DFT results

formula  space group  method  result
germanium phosphide (GeP)  #156  r2SCAN+D4  volume of the unit cell 132.9 Å³; number of atoms in the cell 6; volume per atom 22.15 Å³
Mn₄Co₈GaSi₃  #166  DFT (r2SCAN)  cell volume (hexagonal axes, Z = 3) 528.0 Å³
RaGaSiH  P3m1  DFT (r2SCAN)  unit-cell volume 88.52 Å³; number of atoms in the cell 4
Ce₃Ru₂ZnN  #227  DFT (PBEsol)  unit cell volume 1967 Å³; number of atoms in the cell 112
strontium scandate (SrSc₂O₄)  #227  DFT (r2SCAN)  unit cell volume (56 atoms) 793.0 Å³; volume per atom 14.16 Å³
K2AgSbO4  I-4  hybrid DFT (HSE06)  volume of the conventional unit cell (Z = 2) 299.8 Å³
Sr₂ZrSnO₆  #87  PET-OMat-S (machine-learned potential)  conventional cell volume 279.6 Å³; number of atoms in the cell 20
Sr₃InFeO₆  #167  PBE+U  volume of the unit cell (hexagonal axes, Z = 6) 951.1 Å³
TiAgIrAl  #216  DFT (LDA)  unit cell volume (16 atoms) 233.8 Å³
B2 MgAg  Pm-3m  DFT (PBE)  cell volume V 37.05 Å³; number of formula units Z 1
Ca₂AgGa₆Sn  #115  DFT (r2SCAN)  unit cell volume 207.9 Å³; number of formula units Z 1; volume per atom 20.79 Å³
LiCa₂AsO  #123  r2SCAN+D3(BJ)  unit cell volume 87.90 Å³; number of atoms in the cell 5
Ni₂C₆P₂O₉  #215  r2SCAN+rVV10  unit cell volume 676.4 Å³; number of formula units Z 2; volume per atom 17.80 Å³
Ir₂CuAl  #123  mBEEF  unit cell volume 51.05 Å³; number of formula units Z 1
NaMgPS₄  #82  HSEsol  unit cell volume (Z = 2) 354.2 Å³
YZnGe  #194  DFT (r2SCAN)  unit cell volume 241.4 Å³; number of formula units Z 4; volume per atom 20.12 Å³